Simulation summary

FeNi₄Zn₃ in P4/mmm by r2SCAN => bulk modulus 165 GPa
YSi₃ in I4/mmm by MACE-MPA-0 (machine-learned potential) => bulk modulus 95 GPa
RbZnP in P63/mmc by PBEsol => bulk modulus 40 GPa
Mg₂AuAs in Amm2 by r2SCAN => bulk modulus 74 GPa
Fe4Sb2O9 in Pbam by r2SCAN+U => bulk modulus 93 GPa
Hf₂In₅ in P4/mbm by r2SCAN => bulk modulus 82 GPa
V₄Al₂CN in P3̄m1 by r2SCAN => bulk modulus 190 GPa
C11H16N2O6Zn in P1 by r2SCAN+rVV10 => bulk modulus 28 GPa
NaSc₂S₃ in P3̄m1 by r2SCAN+rVV10 => bulk modulus 70 GPa
SrSc2Pd3 in P4/mmm by r2SCAN => bulk modulus 82 GPa
LuWO₄ in P2/c by r2SCAN+U => bulk modulus 177 GPa
Ti8Al4CO3 in P-3m1 by r2SCAN => bulk modulus 160 GPa
MgPtGa₃ in I4mm by PBEsol => bulk modulus 86 GPa
VSbF₅ in C2/c by r2SCAN+U => bulk modulus 39 GPa
HfTiSn in P6̄2m by r2SCAN => bulk modulus 123 GPa
Pd₁₂AuBi₃ in P4/mmm by r2SCAN => bulk modulus 147 GPa
Fe₃GaAl₂ in P4/mmm by r2SCAN => bulk modulus 141 GPa
LiF in Fm-3m by HSE06+D3 => bulk modulus 84 GPa [experimental value: bulk modulus 66.51 GPa (298 K, isothermal)]
NiCuAs2 in P-3m1 by HSE06 => bulk modulus 113 GPa
Ta₂WOs in Fm3̄m by r2SCAN => bulk modulus 287 GPa
NbSe₃ in P2₁/m by LDA, Reuss's bound, as under hydrostatic pressure => bulk modulus 46 GPa
AlSiTe in R3̄m by r2SCAN => bulk modulus 25 GPa
WNi₁₂Zn₃ in P4/mmm by PBEsol => bulk modulus 214 GPa
EuFe₂P₂ in I4/mmm by r2SCAN => bulk modulus 68 GPa
TaRh2 in Cmmm by r2SCAN => bulk modulus 272 GPa
ScNi₄Al₃ in R3̄m by r2SCAN => bulk modulus 154 GPa
Ag₃Sc₃ZrS₈ in R3̄m by r2SCAN => bulk modulus 66 GPa
HfTiAs in I4/mmm by r2SCAN => bulk modulus 152 GPa
half-Heusler ErPdBi by SCAN => bulk modulus 96 GPa
Sn3Si2 in I41/amd by GFN1-xTB (tight binding) => bulk modulus 66 GPa
NbVAl₂ in P4/mmm by r2SCAN => bulk modulus 143 GPa
Rb₂NpO₄ in I4/mmm by r2SCAN+rVV10 => bulk modulus 64 GPa